DFT results

silver rhodium sulfide AgRhS2 (P21/m, No. 11)
functional: r2SCAN meta-GGA
Rh–S nearest-neighbor distance: 2.36 Å
Ag–S nearest-neighbor distance: 2.38 Å

ScMgCuAu (F-43m)
functional: r2SCAN meta-GGA
Mg–Cu nearest-neighbor distance: 2.82 Å
Sc–Au nearest-neighbor distance: 2.82 Å
Sc–Cu nearest-neighbor distance: 2.82 Å

YNiZn2 (Cmcm)
functional: r2SCAN meta-GGA
Ni–Zn nearest-neighbor distance: 2.40 Å
Y–Ni nearest-neighbor distance: 2.94 Å

titanium iridium germanide TiIrGe (Ima2, No. 46)
functional: r2SCAN meta-GGA
Ir–Ge nearest-neighbor distance: 2.49 Å
Ti–Ge nearest-neighbor distance: 2.58 Å

Y-Cu-Zn compound Y6Cu2Zn (Immm, No. 71)
functional: r2SCAN meta-GGA
Cu–Cu nearest-neighbor distance: 2.38 Å
Y–Cu nearest-neighbor distance: 2.79 Å
Y–Zn nearest-neighbor distance: 3.04 Å

SrBiO5N (Cm, No. 8)
functional: r2SCAN meta-GGA
N–O nearest-neighbor distance: 1.25 Å
Bi–O nearest-neighbor distance: 2.18 Å
Sr–O nearest-neighbor distance: 2.48 Å

La-Pt-Al compound LaPtAl (Pbcm, No. 57)
functional: r2SCAN meta-GGA
Pt–Al nearest-neighbor distance: 2.63 Å
La–Pt nearest-neighbor distance: 3.14 Å

lithium copper manganese sulfide LiCu3MnS4 (P-43m, No. 215)
functional: r2SCAN meta-GGA
Mn–S nearest-neighbor distance: 2.26 Å
Cu–S nearest-neighbor distance: 2.32 Å
Li–S nearest-neighbor distance: 2.44 Å

Ti-Cu-Ga compound Ti6CuGa (P4/mmm, No. 123)
functional: r2SCAN meta-GGA
Ti–Cu nearest-neighbor distance: 2.81 Å
Ti–Ti nearest-neighbor distance: 2.81 Å
Ti–Ga nearest-neighbor distance: 2.82 Å

C12H8Eu2N4O14 (C2/c)
functional: r²SCAN+rVV10
O–H nearest-neighbor distance: 0.98 Å
N–H nearest-neighbor distance: 1.03 Å
C–H nearest-neighbor distance: 1.08 Å
C–O nearest-neighbor distance: 1.25 Å
C–N nearest-neighbor distance: 1.32 Å
Eu–O nearest-neighbor distance: 2.34 Å

Na2LiAlH6 (R-3)
functional: r2SCAN meta-GGA
Al–H nearest-neighbor distance: 1.74 Å
Li–H nearest-neighbor distance: 1.94 Å
Na–H nearest-neighbor distance: 2.32 Å

UCs2I2Br4 (I4/mmm, No. 139)
functional: r²SCAN+U
U–Br nearest-neighbor distance: 2.77 Å
U–I nearest-neighbor distance: 3.06 Å
Cs–I nearest-neighbor distance: 4.04 Å

C14H11Br2N3O2 (P-1, No. 2)
functional: r²SCAN+rVV10
H–O nearest-neighbor distance: 1.03 Å
C–H nearest-neighbor distance: 1.08 Å
C–N nearest-neighbor distance: 1.16 Å
C–O nearest-neighbor distance: 1.34 Å
C–C nearest-neighbor distance: 1.38 Å
C–Br nearest-neighbor distance: 1.89 Å

lithium indium fluoride Li3InF6 (P21/c, No. 14)
functional: r2SCAN meta-GGA
Li–F nearest-neighbor distance: 1.90 Å
In–F nearest-neighbor distance: 2.07 Å

lanthanum manganese gallium germanide La3MnGa3Ge2 (P-62m, No. 189)
functional: r2SCAN meta-GGA
Mn–Ga nearest-neighbor distance: 2.76 Å
Ga–Ge nearest-neighbor distance: 2.91 Å
La–Mn nearest-neighbor distance: 3.00 Å

La-Al compound LaAl4 (I4/mmm, No. 139)
functional: r2SCAN meta-GGA
Al–Al nearest-neighbor distance: 2.57 Å
La–Al nearest-neighbor distance: 3.34 Å